formula & symmetry & system & method & remark & result \\
\hline
C14H14CoO7 & C2/c & - & r2SCAN+rVV10 & - & density of states effective mass for electrons 10 mₑ; conduction band effective density of states Nc at 300 K 8.3e+20 per cm³; splitting between the lowest CB and the next like-spin CB 0.01 eV; hole eff. mass 9.6 mₑ; density of states effective mass of holes 5.0 mₑ; Nv at 300 K 2.8e+20 per cm³ \\
molybdenum beryllium boride Mo2BeB & No. 38 & - & r2SCAN & - & total magnetic moment per atom 0.00 μB/atom \\
Heusler MnCo2Si & Fm-3m & - & LDA & without LO-TO splitting & highest phonon wavenumber at q = 0 (without LO–TO splitting) 330 1/cm \\
gold(111)–ML molybdenum disulfide interface & - & - & r2SCAN+rVV10 & - & unrelaxed work of separation W_sep 0.640 J/m²; interlayer distance 2.79 Å; contact work function 5.25 eV; vacuum level change (sheet-covered minus bare surface) -0.444 eV \\
cobalt manganese sulfide Co2Mn3S8 & No. 12 & - & r2SCAN & - & mean atoms-in-molecules (AIM) basin volume for Co 9.2 Å^3; mean atoms-in-molecules (AIM) basin volume for Mn 9.7 Å^3; mean atoms-in-molecules (AIM) basin volume for S 22.8 Å^3 \\
Nb4AuAl intermetallic & No. 65 & - & r2SCAN & - & ε2^inter(3 eV) 19; ε2^inter(5 eV) 13 \\
NaV3Br8 & R-3m & - & r2SCAN+U+rVV10 & - & density of states at the Fermi level 0.34 per eV per atom \\
beryllium zinc selenide BeZnSe2 & No. 8 & neutral interstitial Cu (Cu(i)), relative to the pure elements, supercell of 32 atoms & SevenNet-l3i5+D3(BJ) (machine-learned potential) & - & defect formation energy 1.31 eV \\